Computed values

lead oxide (PbO2) (No. 58), under 4.5 GPa; PBEsol; computed electronic band gap 0.2 eV [measured: PbO2 (β, P42/mnm) at ambient pressure: optical gap = 1.7 eV]
hafnium palladium copper germanide (HfPdCuGe2) (No. 119); SevenNet-l3i5 (machine-learned potential); E_f -0.4 eV per atom
AuAl2 deposited on GaN(0001); r2SCAN with HSE06 band edges (remark: this method failed its lab check); Schottky barrier height for electrons 0.53 eV; Schottky barrier height for holes 2.62 eV
La4SbS3 (No. 47); r2SCAN+rVV10; plasma frequency 4.17 eV; Fermi-surface rms average of v_F 6.10 ×10⁵ m/s; ρλ 17.7 ×10⁻¹⁶ Ω m²; minimum plasma energy ħω_p 3.29 eV; largest principal plasma frequency 4.80 eV; best-axis ρλ 13.9 ×10⁻¹⁶ Ω m²